Simulation summary

We ran PBEsol+DMFT on Au7Co in Fm-3m (on the lattice of Ir7Co) and found that its largest screened d-shell local moment in the paramagnetic phase is 1.707 μB and its largest equal-time local magnetic moment of any d shell is 1.876 μB.
When Ce₃Na₂Br₈ in P1 is calculated with HSE, the calculated band-gap energy is 0.72 eV.
We ran r2SCAN+rVV10 on TaHg₂F₆ in Cmmm and found that its L* (CIELAB colour) is 68, its CIELAB a* is 0.00, its CIELAB b* is 2 and its C* (CIELAB color) is 2.
We ran r2SCAN+D4 on the (001) surface of YSbS3 in P21/m and found that its E_vac − E_VBM is 6.03 eV.